We ran r²SCAN on SrGa2 [P6/mmm] and found that its cell volume V (3 atoms) is 77.07 Å³.
We ran optB88-vdW on CuCl [Fm-3m] and found that its cell volume V is 136.1 Å³ and its number of formula units Z is 4.